Computed values

Task: estimate the r²SCAN result for cubic ordered NiSi$_{0.5}$Ge$_{0.5}$ in Fm$\bar{3}$m, No. 225 (under 8 GPa) (remark: without LO-TO splitting).
Answer: highest zone-center phonon frequency 252 cm-1

Task: estimate the MACE-MPA-0+D3(BJ) (machine-learned potential) result for rhombohedral As$_{4}$HgIn$_{4}$Te in R3m, No. 160 (remark: without LO-TO splitting).
Answer: highest zone-center phonon frequency 219 cm-1